First-principles data

* Mg₂HfZn₃ in P4/mmm: DFT-PBEsol basal-plane ρλ 12.84 10⁻¹⁶ Ω m², ρ_0 × λ (∥ c) 18.66 10⁻¹⁶ Ω m², ν_H 0.252, polycrystalline longitudinal sound velocity 4.366 km/s, aggregate shear-wave velocity V_S 2.514 km/s, Debye temperature (elastic) 322.9 K
* LaAuO2 in R-3m, +0.5% biaxial strain in the (0001) plane: DFT-PBEsol (remark: without LO-TO splitting) highest optical phonon frequency at Γ 641 cm-1
* Li₁₆Cu₅Al₁₁ in I-43m: DFT-r2SCAN lowest of the three principal plasma energies 4.27 eV, ratio of the two largest principal plasma energies (smaller/larger) 1, solar-weighted absorptance of a planar surface 30 %, light transmittance τ_v of a layer of thickness 10 nm under daylight illumination 59 %, negative of the ratio of the real to the imaginary part of the permittivity at 633 nm 1.69, power reflection coefficient at 633 nm 68 %
* C₁₇H₁₅NS in P2₁: r2SCAN+rVV10 electron density-of-states effective mass 9.1 m_0, effective conduction band density of states (300 K) 6.8e+20 cm^-3, energy difference between the first and second conduction bands 0.00 eV, effective mass (holes) 3.4 m_0, valence band DOS mass 4.2 m_0, N_V (300 K) 2.1e+20 cm^-3
* Hf₂TaZr₃N₆ in R32: HSE12+SOC computed band gap 0.00 eV
* ZrN(100)/LaCd(110): r2SCAN+rVV10 W_sep 1.83 J/m², shortest interatomic distance across the interface 2.50 Å, work function difference (ZrN minus LaCd) -1.06 eV
* V6GeSi in Pm-3, (100) surface: DFT-r2SCAN surface formation energy 2.36 J/m²
* AgCN in P6mm: PET-OMAD-S+D3(BJ) (machine-learned potential) (remark: doubtful: it relaxed to a cell whose proportions differ from the given one's by over 8%) elastic stiffness constant C11 31.33 GPa, elastic stiffness constant C12 11.04 GPa, elastic stiffness constant C13 6.20 GPa, elastic stiffness constant C33 605.4 GPa, elastic stiffness constant C44 -6.76 GPa